DFT results

1. ordered NbAs₀.₂₅P₀.₇₅ (space group #8): SOGGA atomic volume 16 Å3/atom